r2SCAN+U gives MgCoF₄ (I4̄2m, No. 121) a CBM effective mass of 42.00 m0.